DFT results

## tetragonal Ba₃ZnON₂ (space group No. 123)
DFT-r2SCAN results
VB-edge O(p) orbital fraction: 0.0 %